Formula, Symmetry, Method, Energy separation between the two highest valence bands [eV]
RbZnP, "P-6m2, no. 187", r²SCAN+rVV10, 0.00
C8H11NO2S, "P-1, no. 2", r²SCAN+rVV10, 0.14
Lu3O2F5, "Pnma, no. 62", r2SCAN, 0.00
Mo2Te3Se, P-6m2, r²SCAN+rVV10, 0.04
Nd3CuGeS7, "P6_3, no. 173", r2SCAN, 0.00
Na5PaO5, "C2/m, no. 12", r2SCAN, 0.07
MgGa2S4, "I-4, no. 82", r2SCAN, 0.02
CH10BN3, "I4_1/amd, no. 141", r²SCAN+rVV10, 0.00